First-principles data

We ran r2SCAN+DMFT at 600 K with a fixed double counting, paramagnetic on ThCrB₄ in Pbam, #55 and found that its calculated paramagnetic-phase band gap from dynamical mean-field theory is 0.0 eV, its largest single-axis instantaneous local moment from dynamical mean-field theory is 1.90 μB and its largest screened local moment along one axis from paramagnetic DMFT is 0.50 μB.
We ran r2SCAN on Cu₅Au in Cmmm, #65 and found that its modulus of rigidity is 50.4 GPa, its E-modulus is 137 GPa, its Poisson's ratio (μ) is 0.36, its mass density is 11.4 g/cm3, its hydrostatic bulk modulus is 161 GPa and its A^U is 1.3.
We ran r2SCAN on NbNi₄Au in F-43m, #216 and found that its Bader partial charge averaged over Nb sites is 1.46 e, its Bader partial charge averaged over Ni sites is -0.20 e and its Bader partial charge averaged over Au sites is -0.66 e.
We ran r2SCAN on KPa₂S₃ in P6₃/mmc, #194 and found that its local magnetic moment on Pa is 0.36 μB.
We ran r2SCAN on ScIr₅Al₄ in P4/mmm, #123 and found that its ε″ (interband, 3 eV) is 12 and its ε″ (interband, 5 eV) is 10.
When NaMo6Br13 in P-1 is calculated with HSE06, the calculated E_gap is 3.09 eV.
We ran r2SCAN on Cs₂RbNpO₅ in Immm, #71 and found that its m*_DOS (electrons) is 40 mₑ, its effective density of states for electrons at room temperature is 6.4e+21 cm^-3, its energy distance from the lowest conduction band to the next is 0.62 eV, its effective hole mass is 2.8 mₑ, its density-of-states mass m_d* for holes is 4.4 mₑ and its effective density of states for holes at room temperature is 2.3e+20 cm^-3.
We ran PBEsol+DMFT at 600 K with a fixed double counting, paramagnetic on MnFe2B4 in Immm (double counting: fixed, bands: pbesol, kelvin: 600) and found that its calculated paramagnetic-phase band gap from dynamical mean-field theory is 0.0 eV, its DMFT quasiparticle mass enhancement m*/m_b is 3.44, its γ per formula unit (DMFT) is 88.1 mJ/(mol K²), its long-time local moment from DMFT is 1.31 μB and its instantaneous local moment from dynamical mean-field theory is 2.26 μB.